First-principles data

Within r2SCAN+rVV10, BaAu2SiS4 (I222, #23) is found to have a net magnetic moment per f.u. of 0.00 μB.
the Sc-Zr-Co compound Sc2ZrCo (Cmcm, #63) was studied in r²SCAN, where its net magnetic moment per f.u. equals 0.00 μB.
CrO (chromium oxide) (P42/mmc, #131) was studied in r²SCAN, where its net magnetic moment per f.u. equals 0.00 μB.
SrMg2Ga2N4 (strontium magnesium gallium nitride) (Cm, #8) was studied in r2SCAN+rVV10, where its net magnetic moment per f.u. equals 0.00 μB.
Within r²SCAN, the Fe-Zn compound Fe3Zn13 (Amm2, #38) is found to have a net magnetic moment per f.u. of 0.00 μB.
TiVS4 (titanium vanadium sulfide) (P-3m1, #164) was studied in LDA, where its net magnetic moment per f.u. equals 0.00 μB.
InNbI6 (indium niobium iodide) (R-3, #148) was studied in r2SCAN+rVV10, where its net magnetic moment per f.u. equals 0.00 μB.
Within r²SCAN, LaBr2F (P63/mmc, #194) is found to have a net magnetic moment per f.u. of 0.00 μB.
Bi3Ga2IrO9 (bismuth gallium iridium oxide) (P-1, #2) was studied in HSE06+D3, where its net magnetic moment per f.u. equals 0.00 μB.
Al2CS (I-42d, #122) was studied in r2SCAN+rVV10, where its net magnetic moment per f.u. equals 0.00 μB.
Within vdW-DF-cx, TaSe2 (tantalum selenide) (P63/mmc, #194) is found to have a net magnetic moment per f.u. of 0.00 μB.
Within r²SCAN, Sc2MgN (scandium magnesium nitride) (P63/mmc, #194) is found to have a net magnetic moment per f.u. of 0.00 μB.
Within PBEsol, Heusler MgNi2In (Fm-3m) is found to have a net magnetic moment per f.u. of 0.00 μB.
the Mn-Ni compound Mn3Ni (Fm-3m, #225) was studied in r²SCAN, where its net magnetic moment per f.u. equals 4.67 μB.
Within PBE, the La-Mn-Cu compound LaMnCu5 (Pnma, #62) (remark: another spin order may be lower) is found to have a net magnetic moment per f.u. of 4.12 μB.
Ti2FeIr2CoAl2 (P-4m2, #115) was studied in AM05 (remark: other calculations of this phase find no net moment), where its net magnetic moment per f.u. equals 0.85 μB.
Fe4Co3PtB4 (Amm2) was studied in MS1 (remark: another spin order may be lower), where its net magnetic moment per f.u. equals 13.27 μB.
Fe2VS4 (iron vanadium sulfide) (Cm, #8) was studied in r²SCAN, where its net magnetic moment per f.u. equals 0.00 μB.
Within r2SCAN+rVV10, Ca3Bi2O7 (calcium bismuth oxide) (Cmc21, #36) is found to have a net magnetic moment per f.u. of 0.00 μB.
Within PBEsol, HBO2 (R3) is found to have a net magnetic moment per f.u. of 0.00 μB.
Mg2CdTeSe2 (Cmc21) was studied in r²SCAN, where its net magnetic moment per f.u. equals 0.00 μB.
Within r²SCAN, RbTlTe2 (rubidium thallium telluride) (I-4m2, #119) is found to have a net magnetic moment per f.u. of 0.00 μB.
FeGe (iron germanide) (I-4m2, #119) was studied in r²SCAN, where its net magnetic moment per f.u. equals 0.00 μB.
Within r²SCAN, TmPtScO5 (thulium platinum scandium oxide) (P-1, #2) (remark: 4f moments left out) is found to have a net magnetic moment per f.u. of 0.00 μB.
Sr2CuO2(O2) (P-1, #2) was studied in r2SCAN+U+rVV10, where its net magnetic moment per f.u. equals 0.00 μB.
the Ru-Co compound RuCo (P-3m1, #164) was studied in PBEsol (remark: another spin order may be lower), where its net magnetic moment per f.u. equals 1.44 μB.
Ti(CO3)2 (I-42d, #122) was studied in r2SCAN+rVV10, where its net magnetic moment per f.u. equals 0.00 μB.
Within HSE06, IrBO3 (P63/m) is found to have a net magnetic moment per f.u. of 0.00 μB.
Within LDA, BaRuFeO6 (P312) (remark: doubtful) is found to have a net magnetic moment per f.u. of 0.30 μB.
Within r2SCAN+rVV10, Ca2BiO2(AsO4) (Cmc21, #36) is found to have a net magnetic moment per f.u. of 0.00 μB.
Within r²SCAN, ScPtGa (Pnma) is found to have a net magnetic moment per f.u. of 0.00 μB.
V3WTe7Se (R3m, #160) was studied in r2SCAN+rVV10 (remark: the magnetic order is undecided), where its net magnetic moment per f.u. equals 1.00 μB.